We ran PBE on Cs₃MnBr₅ in I4/mcm and found that its D_calc is 3.70 g cm⁻³, its energy above the lowest-energy combination of other phases is 0 meV per atom and its cohesive energy is 2.95 eV per atom. In experiments on it, the density is 3.95 g/cm³ (Cs3CoCl5 type, X-ray density, X-ray powder diffraction).

When Ti₂CSb₂ in I4/mmm is calculated with r2SCAN+rVV10, the D_calc is 5.35 g cm⁻³, the energy above the lowest-energy combination of other phases is 531 meV per atom, the cohesive energy is 4.77 eV per atom and the electronic DOS g(E_F) is 0.40 per eV per atom.

We ran r2SCAN on Ni6Si2As in P-62m and found that its D_calc is 8.00 g cm⁻³, its cohesive energy is 4.86 eV per atom and its electronic DOS g(E_F) is 0.28 per eV per atom.

When KLiMn₂O₄ in Immm is calculated with r2SCAN+U+rVV10, the D_calc is 3.98 g cm⁻³ and the energy above the lowest-energy combination of other phases is 110 meV per atom.

We ran r2SCAN on Na₂Ca₂NF₃ in R3̄m and found that its D_calc is 2.94 g cm⁻³ and its cohesive energy is 4.31 eV per atom.

We ran r2SCAN on Zr3BeSi3 in Imm2 and found that its D_calc is 5.32 g cm⁻³, its energy above the lowest-energy combination of other phases is 46 meV per atom, its cohesive energy is 5.83 eV per atom and its electronic DOS g(E_F) is 0.20 per eV per atom.

When TiVSb in P6₃/mmc is calculated with PBE, the D_calc is 7.09 g cm⁻³, the energy above the lowest-energy combination of other phases is 264 meV per atom, the cohesive energy is 4.56 eV per atom and the electronic DOS g(E_F) is 0.94 per eV per atom.

When K₂B₁₂H₁₂ (potassium dodecahydro-closo-dodecaborate) in Fm3̄ is calculated with r2SCAN, the D_calc is 1.24 g cm⁻³, the energy above the lowest-energy combination of other phases is -101 meV per atom and the cohesive energy is 4.41 eV per atom.

When Eu₂HF₄ in R3̄m is calculated with r2SCAN, the D_calc is 6.33 g cm⁻³ and the cohesive energy is 4.94 eV per atom.

When LuOCl (lutetium oxychloride) in P4/nmm is calculated with optB86b-vdW, the D_calc is 7.87 g cm⁻³ and the energy above the lowest-energy combination of other phases is 49 meV per atom.

We ran PBEsol on zinc-blende ZnSe in F-43m (-0.8% uniaxial strain along [001]) and found that its D_calc is 5.384 g cm⁻³, its average nearest-neighbor distance ⟨d_NN⟩ is 2.436 Å, its shortest Zn–neighbor distance in the first coordination shell is 2.436 Å, its maximum distance from Zn to its first-shell neighbors is 2.436 Å and its mean ε_trans is 0.304 %. As measured, unstrained ZnSe (F-43m) has a density of 5.3 g/cm³ (polycrystal, hot-pressed).

We ran r2SCAN+rVV10 on FeTeI in Pmmn and found that its D_calc is 5.78 g cm⁻³, its cohesive energy is 3.07 eV per atom and its electronic DOS g(E_F) is 0.409 per eV per atom.